Simulation summary

* Zr4TiNi [P4/mcc]: r²SCAN E above hull 121 meV per atom, cohesive energy of the solid 5.39 eV per atom, D(E_F) 1.38 per eV per atom, unrenormalized Sommerfeld coefficient γ_0 19.44 mJ/(mol K²), calculated density 6.46 g/cm^3
* TaMoO4 [Cmmm]: PBEsol+DMFT electronic specific heat coefficient 20.544 mJ/(mol K²)
* Ti3SiN2 [P6_3/mmc]: r2SCAN, harmonic, at constant volume C_v (r2SCAN, harmonic, T = 298 K) 114.6 J/(mol K)
* YCu2GaAl [Imm2]: r²SCAN E above hull 74 meV per atom, cohesive energy of the solid 4.10 eV per atom, D(E_F) 0.48 per eV per atom, unrenormalized Sommerfeld coefficient γ_0 5.70 mJ/(mol K²), calculated density 6.11 g/cm^3
* Mn5Co6Ga [Cmmm]: r²SCAN E above hull 53 meV per atom, cohesive energy of the solid 4.09 eV per atom, D(E_F) 0.59 per eV per atom, unrenormalized Sommerfeld coefficient γ_0 16.7 mJ/(mol K²), calculated density 8.45 g/cm^3
* Sr3Ca2Bi3 [P6_3/mcm]: r2SCAN+rVV10 E above hull 14 meV per atom, cohesive energy of the solid 3.30 eV per atom, D(E_F) 0.03 per eV per atom, unrenormalized Sommerfeld coefficient γ_0 0.56 mJ/(mol K²), calculated density 5.71 g/cm^3, formation enthalpy with spin-orbit coupling -1.041 eV per atom
* Ni2In2SnSb [P-4m2]: PBEsol+DMFT electronic specific heat coefficient 6.612 mJ/(mol K²)
* Hf2Ga2Al [Fdd2]: r²SCAN E above hull 0.0 meV per atom, cohesive energy of the solid 4.97 eV per atom, D(E_F) 0.48 per eV per atom, unrenormalized Sommerfeld coefficient γ_0 5.60 mJ/(mol K²), calculated density 9.95 g/cm^3, formation enthalpy with spin-orbit coupling -0.567 eV per atom